[HSE] cubic RhFeMnGe (space group F-43m) (remark: doubtful: the run may have ended in a false, metastable or unconverged electronic or spin state; another spin order may be lower): magnetic moment = 6.71 μB/formula unit
[r2SCAN+rVV10] tetragonal CdPt2Fe (space group P4/mmm) (remark: other calculations of this phase find no net moment): magnetic moment per formula unit = 3.91 μB
[r²SCAN] tetragonal Ag2Rh (space group I4/mmm) (remark: another spin order may be lower): magnetic moment = 0.79 μB per formula unit
[r²SCAN] cubic Fe4VNb (space group F-43m): magnetic moment = 5.43 μB/formula unit
[r²SCAN] Chevrel-phase Mo3Se4: magnetic moment = 0.00 μB/formula unit
[r2SCAN+rVV10] rhombohedral NiSe (space group R-3m): total magnetic moment per formula unit = 0.00 μB
[r2SCAN+rVV10] hexagonal Np3LiSb5 (space group P63/mcm) (remark: the magnetic order is undecided): total magnetic moment = 3.53 μB per formula unit
[r2SCAN+rVV10] cubic Bi4Cu3La3 (space group I-43d): magnetic moment per formula unit = 0.00 μB
[GGA-PBE] Co3Pd (space group P-6m2): net magnetic moment per f.u. = 5.53 Bohr magnetons
[r²SCAN] tetragonal CuNi9Ge2 (space group P4/mmm): magnetic moment per formula unit = 3.02 μB
[r²SCAN] RhAsS (space group Pca21): magnetic moment = 0.00 μB/formula unit
[rev-vdW-DF2] tetragonal Co8MoNb2Ti (space group P-4m2) (remark: another spin order may be lower): total magnetic moment = 2.82 μB/formula unit